Computed values

Task: estimate the r2SCAN+rVV10 result for Ra3S2Se in No. 164.
Answer: E_form -2.27 eV/atom

Q: What does r²SCAN give for In2Ti3Zn in No. 123?
A: The elastic modulus c11 is 197 GPa, the elastic modulus c12 is 49.0 GPa, the elastic modulus c13 is 70.3 GPa, the elastic modulus c33 is 169 GPa, the elastic modulus c44 is 87.0 GPa and the elastic modulus c66 is 44.5 GPa.

Task: estimate the r2SCAN+rVV10 with HSE06 band edges result for R3m BaTiO3(11-20) on Pm-3m BaSnO3(110).
Answer: valence band offset Ev(film) − Ev(substrate) 0.19 eV and conduction band offset Ec(film) − Ec(substrate) 1.27 eV

Q: What does r2SCAN+rVV10 give for I12Sr7Te in No. 148?
A: The minimum strontium–iodine bond distance d_min is 3.23 Å and the minimum strontium–tellurium bond distance d_min is 3.34 Å.

Q: What does r²SCAN give for the 121Sb Mössbauer spectrum of La2Ni4PSb3 in No. 115?
A: The mean IS (vs. InSb) is 1.66 mm/s.

Q: What does r2SCAN+D3(BJ)-ATM give for AlInS4Zn in No. 82 (+1.5% (100) biaxial strain)?
A: The mean electronic dielectric constant ε∞ is 5.070 and the static refractive index n(0) averaged over directions is 2.252.

Q: What does r²SCAN give for Al3Sc3Zn in No. 44?
A: The E_form is -0.45 eV/atom.

Task: estimate the r²SCAN result for GdCrON in Pca21.
Answer: minimum chromium–nitrogen bond distance d_min 1.98 Å, minimum chromium–oxygen bond distance d_min 2.05 Å and minimum gadolinium–oxygen bond distance d_min 2.28 Å

Q: What does r2SCAN with HSE06 band edges give for a vacant cadmium site (VCd) in ordered Cd0.25Zn0.75Se in No. 215 (remark: further charges may be stable)?
A: The ZPL of the conduction-band-to-defect transition (initial charge state -1) is 1.08 eV, the Franck–Condon shift for electron capture at charge -1 is 0.47 eV, the mean phonon energy Eph for capture of an electron by the -1 charge state is 17 meV, the lower-bound Huang-Rhys factor for capture of an electron by the defect with charge -1 is 27.5, the classical barrier for nonradiative electron capture in the -1 charge state is 0.21 eV and the luminescence band maximum for radiative capture of an electron by the defect with charge -1 is 0.62 eV.

Q: What does r2SCAN+rVV10 give for Pna21 LiB3O5(100) on C2/m AlNbO4(110)?
A: The interfacial work of separation is 0.911 J/m², the shortest film–substrate distance is 1.49 Å and the interface dipole is 0.0716 eV.

Task: estimate the r²SCAN result for AgF4Pd in No. 15.
Answer: electron effective mass at 17° from the c axis 3.1 m₀, electron effective mass along the b axis 3.6 m₀ and conduction-band effective mass 17° off the bc-plane normal 12 m₀

Q: What does r2SCAN+rVV10 give for EuI2 in No. 14?
A: The computed Eg is 1.39 eV.

Q: What does HISS give for Au2Ag in Pnma?
A: The density of states within about 0.4 eV of the Fermi energy is 0.207 states/eV per atom.

Task: estimate the r2SCAN+SOC result for BiLa2SbY2 in No. 74.
Answer: E_form -0.94 eV/atom

Q: What does HSE give for TaCu2Al in Fm-3m (remark: without LO-TO splitting)?
A: The highest optical phonon frequency at Γ is 269 cm-1.

Task: estimate the r²SCAN result for La3Sb2S in P-3m1.
Answer: computed Eg 0.00 eV

Q: What does r2SCAN+rVV10 shifted to the HSE06 gap give for InNa3Sb2 in No. 14?
A: The RI at 589 nm (along c) is 3.62, the refractive index nb at 589 nm is 3.82 and the RI (589 nm, ⊥ bc plane) is 3.90.

Q: What does r2SCAN+rVV10 and r2SCAN give for CdMg2Te3 in No. 9 (remark: signs depend on the cell's orientation)?
A: The d31 coefficient is 2.0 pC/N, the d32 coefficient is 2.0 pC/N, the d33 coefficient is -4.0 pC/N and the d35 coefficient is 0.2 pC/N.

Task: estimate the r2SCAN shifted to the HSE06 gap result for davanite (K2O15Si6Ti).
Answer: direct absorption onset at α = 1 μm⁻¹ 5.47 eV, computed energy difference ΔE (absorption onset minus band gap) 0.20 eV, direct absorption onset at α = 10 μm⁻¹ 5.81 eV, absorption coefficient at 589 nm from direct transitions 0.00 per μm and ideal PCE at 0.5 μm absorber thickness (direct transitions only) 0.0 %

Q: What does r2SCAN with independent particles and HSE06's gap give for Nowotny–Juza LiPZn (gap: HSE06, wavelength: 589, thickness: 500)?
A: The difference in optical absorption threshold between polarizations is 0.00 eV, the absorption coefficient at 589 nm is 0.00 per μm, the maximum theoretical power conversion efficiency (PCE) of a solar absorber layer 500 nm thick is 6.8 % and the independent-particle electronic dielectric constant is 8.41.

Task: estimate the r²SCAN result for GaNiRh2 in No. 123.
Answer: bulk modulus B0 219 GPa

Task: estimate the LDA result for In3GaAlSb5 in Cm.
Answer: E_form -0.13 eV/atom

Task: estimate the r²SCAN result for Ba2Ge2In3 in No. 12.
Answer: interband contribution to ε2 at 3 eV 12 and interband contribution to ε2 at 5 eV 4.7

Task: estimate the r²SCAN result for Al8Ir4Sc3 in No. 225.
Answer: Vzz at the Sc nucleus 2.19 ×10²¹ V/m², Sc-site field-gradient asymmetry parameter 0.00, modulus of the scandium nuclear quadrupole coupling e²Qq/h 11.7 MHz and maximum scandium nuclear quadrupole resonance (NQR) frequency 2.50 MHz

Task: estimate the HSE result for PtRhSi in No. 216.
Answer: density of states within about 0.2 eV of the Fermi energy 0.256 states/eV per atom and ⟨vF⟩ 11.50 10⁵ m/s

Q: What does HSE06+BSE give for AlCaF5 in No. 71 (lattice fixed to that of CaCoF5)?
A: The ground-state direct-exciton binding energy is 1.911 eV, the lowest bright exciton energy is 7.391 eV and the refractive index at λ = 589 nm from the Bethe–Salpeter equation is 1.394.

Task: estimate the r2SCAN, against HSE06's band edges result for a nitrogen substitutional on oxygen (NO) in AlO4Pa in No. 141.
Answer: depth of the donor charge transition level from the CBM 3.21 eV, deepest defect level measured from the nearest band edge 1.83 eV, acceptor energy level EA measured from the top of the valence band 1.83 eV and classical capture barrier height in the configuration coordinate diagram 0.43 eV

Q: What does r2SCAN+rVV10 give for C12H30O24Sm2 in No. 2?
A: The in-plane conduction-band effective mass is 5.9 m₀, the electron DOS mass mde is 7.5 m₀, the effective DOS Nc (T = 300 K) is 5.1e+20 cm^-3, the spacing of the two lowest CBs is 0.72 eV, the mh* is 15 m₀ and the in-plane mh* is 11 m₀.

Task: estimate the r²SCAN result for Ba2CsO5Ta in No. 71 (lattice fixed to that of RbBa2TaO5).
Answer: lowest zone-center optical phonon frequency (negative if imaginary) 71.11 cm-1, mean electronic dielectric constant ε∞ 4.030 and static refractive index n(0) averaged over directions 2.007

Task: estimate the r2SCAN + SOC result for Fe6MgSc12 in No. 204.
Answer: local orbital moment on Fe for spin quantisation along the a axis 0.037 μB

Task: estimate the DD-RSH-CAM result for hydrogen at an interstitial site (H_{i}) in AsBaSe3 in No. 14.
Answer: (+/-) transition level above the valence band 1.73 eV and (+/-) transition level below the conduction band 1.13 eV

Task: estimate the r2SCAN+rVV10 result for amorphous Sn61Ga18In12Zn9 oxide (remark: a learned potential made the glass).
Answer: minimum thermal conductivity at 300 K (Cahill-Pohl model) 0.98 W/m·K, glass-limit thermal conductivity from Cahill's formula for T ≫ ΘD 1.1 W/m·K, compressional wave velocity 5.28 km s⁻¹ and transverse sound velocity vt 2.74 km s⁻¹